DFT results

Cr₃CoIr₄ (I4/mmm)
functional: r²SCAN + SOC
local orbital moment on Co for spin quantisation along the c axis: 0.065 Bohr magnetons
m_orb(Co) for M ∥ a: 0.076 Bohr magnetons

InₓGa₁₋ₓP (x = 0.8125)/InₓAl₁₋ₓAs (x = 0.625) heterojunction, strained to InP (110)
functional: HSE06 + SOC
CBO (In₀.₆₂₅Al₀.₃₇₅As − In₀.₈₁₂₅Ga₀.₁₈₇₅P): 0.102 eV
VBO (In₀.₈₁₂₅Ga₀.₁₈₇₅P − In₀.₆₂₅Al₀.₃₇₅As): -0.249 eV
calculated band gap Eg of In₀.₈₁₂₅Ga₀.₁₈₇₅P: 1.310 eV
calculated band gap Eg of In₀.₆₂₅Al₀.₃₇₅As: 1.162 eV

Ca4SiAs (P4/mmm)
functional: r2SCAN
reflectivity at 450 nm: 31 %
reflectivity at 550 nm: 30 %
reflectivity at 633 nm: 27 %
reflectivity at 650 nm: 27 %

PaS₃ (P2₁/m)
functional: r²SCAN + SOC
valence-band spin-splitting energy: 0.00 meV
linear-in-k valence-band spin-splitting parameter: 0.00 eV Å
conduction band spin-splitting energy: 0.00 meV
spin-splitting parameter α of the conduction band: 0.00 eV Å

DySbTe₃ (R3m)
functional: r²SCAN+rVV10
lattice thermal conductivity along the a axis at 300 K from the Boltzmann transport equation with r2SCAN: 2.95 W/(m·K)
r2SCAN lattice thermal conductivity κL in the b direction at 300 K from the phonon Boltzmann equation: 2.95 W/(m·K)
lattice contribution to the c-axis thermal conductivity at 300 K from Boltzmann transport theory at the r2SCAN level: 0.95 W/(m·K)
phonon mean free path at 50% cumulative lattice thermal conductivity at 300 K (BTE, r2SCAN): 31.1 nm
isotopically pure average lattice thermal conductivity at 300 K (r2SCAN, BTE): 2.31 W/(m·K)
four-phonon scattering fraction for heat-carrying modes at 300 K from the Boltzmann transport equation with r2SCAN: 6.7 %

MgGa₃ (I4/mmm)
functional: r2SCAN
incompressibility: 58 GPa

Li₂CoSn₃O₈ (R3̄m)
functional: r²SCAN+U
average spin moment ms per Co site including the moments it induces: 3 Bohr magnetons

Hf₂TiS₆ (C2/m)
functional: r²SCAN+rVV10
incompressibility: 39 GPa

InAl₄As₄Sb (I4̄m2), P = 4 GPa
functional: r2SCAN
unit-cell edge length a: 4.073 Å
cell length c: 28.79 Å
theoretical density: 4.480 g/cc
avg. NN distance rNN: 2.465 Å
minimum distance from In to its nearest neighbors: 2.578 Å
longest In–neighbour distance in the first coordination sphere: 2.578 Å

Y₆BiAs₃Se₂ (C2/m)
functional: r²SCAN+rVV10
reflectivity at 450 nm: 33 %
reflectivity at 550 nm: 28 %
reflectivity at 633 nm: 25 %
reflectivity at 650 nm: 25 %

Na4WO5 (P-1)
functional: r2SCAN
modulus of rigidity (G): 48 GPa
modulus of elasticity: 117 GPa

LaZn₂SbAs (P4/nmm)
functional: r²SCAN+SOC
formation energy: -0.56 eV atom⁻¹

BaAlF₆ (R3̄m)
functional: r2SCAN
magnetic moment: 0.12 μ_B/atom

ScRhSi2 (Pnma), (110) surface
functional: r2SCAN
surface energy σ: 1.82 J m-2

In2SiF6 (P-3m1)
functional: r²SCAN shifted to the HSE06 gap
direct absorption edge (α = 1 μm⁻¹): 4.94 eV
calculated offset of the absorption onset above the band gap: 0.12 eV
direct absorption edge (α = 10 μm⁻¹): 4.98 eV
direct-transition absorption coefficient α(589 nm): 0.00 per μm
theoretical maximum power conversion efficiency of a 0.5 μm thick solar cell from direct absorption: 0.0 %

Sn₃O₂F₂ (Pnma)
functional: r²SCAN+rVV10
calculated band gap Eg: 2.63 eV

Na2CuSbS3 (P21/c)
functional: r2SCAN
Na a-axis RMS displacement at 298 K: 0.154 Å
rms displacement of Na along the b axis at 298 K: 0.196 Å
r.m.s. amplitude of thermal vibration of Na along the c-axis at T = 298 K: 0.159 Å
Cu a-axis RMS displacement at 298 K: 0.164 Å
rms displacement of Cu along the b axis at 298 K: 0.140 Å
r.m.s. amplitude of thermal vibration of Cu along the c-axis at T = 298 K: 0.127 Å

Sr₆CaHf(BO₃)₆ (R3̄)
functional: r2SCAN
⟨q_Bader⟩(Sr): 1.66 e
⟨q_Bader⟩(Ca): 1.63 e
⟨q_Bader⟩(Hf): 2.73 e
⟨q_Bader⟩(B): 2.40 e
⟨q_Bader⟩(O): -1.59 e

ZrBi₄ (I4̄2m)
functional: r²SCAN+rVV10
reflectivity at 450 nm: 58 %
reflectivity at 550 nm: 59 %
reflectivity at 633 nm: 62 %
reflectivity at 650 nm: 62 %

Al5As3S3 (Pmm2), self-trapped hole
functional: r2SCAN
remark: no self-trapped carrier was found
EST: 0.00 eV

BaAl2Sb2O7 (R32)
functional: r2SCAN
lattice thermal conductivity along the a axis at 300 K from the Boltzmann transport equation with r2SCAN: 3.18 W/(m·K)
r2SCAN lattice thermal conductivity κL in the b direction at 300 K from the phonon Boltzmann equation: 3.18 W/(m·K)
lattice contribution to the c-axis thermal conductivity at 300 K from Boltzmann transport theory at the r2SCAN level: 2.09 W/(m·K)
phonon mean free path at 50% cumulative lattice thermal conductivity at 300 K (BTE, r2SCAN): 16.0 nm
isotopically pure average lattice thermal conductivity at 300 K (r2SCAN, BTE): 2.82 W/(m·K)
four-phonon scattering fraction for heat-carrying modes at 300 K from the Boltzmann transport equation with r2SCAN: 14.9 %

MgHg₂S₃ (Immm)
functional: MACE-MPA-0 (machine-learned potential)
formation energy: -0.41 eV atom⁻¹

AlB2-type zirconium diboride (P6/mmm), shear strain of +6.75% between the [112̄0] and [11̄00] directions
functional: SOGGA
DOS within ~0.2 eV of EF: 0.099 states/eV per atom
elastic strain energy: 38.98 meV per atom
shear stress component: 18.21 GPa

Li2SeO4·H2O (P21), holes
functional: r²SCAN + SOC
remark: The holes are so heavy that they may hop rather than move in bands, which the calculation assumes
thermopower at 300 K for a doping level of 1e+18 cm⁻³: 820 μV/K
thermopower at 300 K for a doping level of 1e+19 cm⁻³: 622 μV/K
thermopower at 300 K for a doping level of 1e+20 cm⁻³: 423 μV/K
thermopower at 300 K for a doping level of 1e+21 cm⁻³: 224 μV/K

KTlNpCl₆ (P3̄1c)
functional: r²SCAN+U
μ_Np: 2.88 Bohr magnetons

Ag₆Au₅ (C2/m)
functional: r2SCAN
ρλ figure of merit along the worst transport axis: 17.0 ×10⁻¹⁶ Ω m²

CsCaYF₆ (Imma)
functional: r²SCAN shifted to the HSE06 gap
direct absorption edge (α = 1 μm⁻¹): 8.18 eV
calculated offset of the absorption onset above the band gap: 0.21 eV
direct absorption edge (α = 10 μm⁻¹): 9.57 eV
direct-transition absorption coefficient α(589 nm): 0.00 per μm
theoretical maximum power conversion efficiency of a 0.5 μm thick solar cell from direct absorption: 0.0 %

ordered In₀.₂₅Al₀.₇₅N (P2₁)
functional: r2SCAN
theoretical density: 4.54 g/cc
ΔE vs. competing phases: 19 meV per atom
cohesive energy (E_coh): 5.27 eV atom⁻¹

Ga₂GeTe (I4̄2d), Te_Ga defect
functional: r²SCAN+rVV10 with HSE06 band edges
(+/0) charge transition level above the VBM: 0.17 eV
(+/0) charge transition level below the CBM: 0.96 eV
(0/−) charge transition level above the VBM: 0.55 eV
(0/−) charge transition level below the CBM: 0.58 eV

CrRh3 (P-6m2), (11-20) surface, 4.0 Å film
functional: HSE06
work function Φ: 4.07 eV

Tl(0001) on a BaO(001) substrate
functional: r²SCAN+rVV10
remark: this method failed a lab check: a work of adhesion's change between two substrates
separation work: 0.550 J m-2
adhesion energy Wad (capped at twice the metal's surface energy): 0.554 J m-2
contact angle: 79.5 deg

Ti₂AlN (R3m)
functional: r2SCAN
reflectivity at 450 nm: 49 %
reflectivity at 550 nm: 47 %
reflectivity at 633 nm: 48 %
reflectivity at 650 nm: 49 %